Computed values

HSE06+D3 predicts that ZnTe (R$\bar{3}$m) has a unit cell volume (hexagonal axes) of 339.1 Å³ and a number of formula units Z of 6.

r²SCAN predicts that wurtzite BeO (P6$_3$mc) has a unit cell volume (Z = 2) of 27.51 Å³.

HSE predicts that Sn$_4$Zn$_2$Ba$_3$ (C2/m) has a unit cell volume (Z = 2) of 593.3 Å³.

r²SCAN gives Ra$_5$Cl$_2$F$_8$ (I4/mmm) a unit cell volume (Z = 2) of 697.8 Å³ and a volume per atom of 23.26 Å³.